Calculated properties

Q: What does r²SCAN give for crystalline Ru₃Pt/a-HfSiO₄, with 7 interfacial O atoms per nm² (remark: a learned potential made the glass)?
A: The work function of the parted electrode is 6.115 eV and the unrelaxed work of separation is 0.580 J/m².

Task: estimate the PBEsol result for Ba5Ga5Sn (P-6m2) (+2.4% biaxial strain in the (0001) plane, other dimensions held).
Answer: density of states within about 0.4 eV of the Fermi level 0.429 states/eV per atom, energy relative to the unstrained cell 7.136 meV/atom and mean in-plane stress, positive in tension 1.642 GPa

Task: estimate the r²SCAN result for Y3Ag2Zn7 (R-3m).
Answer: formation energy -0.34 eV/atom

Task: estimate the HSE06 result for rhombohedral Ba₂SeBr₂ (R3̄m).
Answer: calculated band gap 4.07 eV

Q: What does r²SCAN give for tetragonal Ba₄Sr₅ (I4/mmm)?
A: The electrons per atom (filled shells, Ba 5p) is 6.0 and the band centre from the Fermi level (filled shells, Ba 5p) is -14.70 eV.

Q: What does HSE06 give for monoclinic CaNi₂O₄ (C2/c)?
A: The sizes of the largest moments within atomic spheres (Ni) is 0.92 μB and the sizes of the largest moments within atomic spheres (O) is 0.11 μB.

Q: What does r²SCAN give for tetragonal CaCuO₂ (P4/mmm) (T/K = 300)?
A: The lattice thermal conductivity is 10 W/(m K), the isotopically pure lattice thermal conductivity is 11 W/(m K), the lattice thermal conductivity in 100 nm grains is 8.3 W/(m K), the lattice thermal diffusivity is 3.5 mm²/s, the isochoric heat capacity is 2.97 MJ/(m³ K) and the heat capacity weighted anharmonic linewidth percent of frequency is 2.9.

Q: What does r²SCAN give for the (001) tetragonal FeCo₃ surface (P4/mmm) (Co-terminated, with Co and Co beneath and, on the other side, Co-terminated, with Fe, Co and Fe beneath)?
A: The mean surface energy is 2.75 J/m² and the mean tensile surface stress averaged over directions is 2.7 N/m.

Task: estimate the r2SCAN+rVV10 result for hexagonal Pd₂Si (112̄1) on fcc Al (111).
Answer: work of separation 2.59 J/m², shortest distance across 2.48 Å and contact potential 0.921 eV

Task: estimate the r2SCAN+rVV10 result for orthorhombic AgNpSbS₄ (Imma).
Answer: hole mass (along c) 0.36 m_e, hole mass (along b) 0.49 m_e and hole mass (along a) 0.66 m_e

Experiment gives CaAl2O4 (P21/c) a refractive index of 1.643 (at 589 nm) and a size of the birefringence of 0.02 (single crystal, at 589 nm).
Q: What does HSE06 give for CF-type monocalcium aluminate?
A: The electronic permittivity is 3.26, the refractive index is 1.80, the birefringence is 0.010, the reflectance below the gap is 0.082 and the electronic polarisability is 6.75 Å³ per formula unit.

Task: estimate the r2SCAN+rVV10 result for Ga2AsTe (P-3m1).
Answer: net magnetic moment 0.00 μB/atom

Task: estimate the HSE06 result for the (103) tetragonal Cu₂CdSiS₄ surface (I4̄2m) (S-terminated, with Si beneath, from the bulk band edges).
Answer: surface ionization energy 6.09 eV

Q: What does r2SCAN+U give for La2MgVO6 (R-3)?
A: The magnetisation is 0.098 T.

Task: estimate the r²SCAN result for orthorhombic strontium digermanide (Pnma).
Answer: elastic constant (C11) 48.2 GPa, elastic constant (C12) 24.8 GPa, elastic constant (C13) 27.0 GPa, elastic constant (C22) 72.0 GPa, elastic constant (C23) 20.2 GPa and elastic constant (C33) 65.9 GPa

Task: estimate the r²SCAN result for orthorhombic HfPtAl₂ (Cmcm).
Answer: states at the Fermi level per eV per atom of its element (Hf 5d) 0.67, states at the Fermi level per eV per atom of its element (Pt 5d) 0.14 and states at the Fermi level per eV per atom of its element (Al 3p) 0.15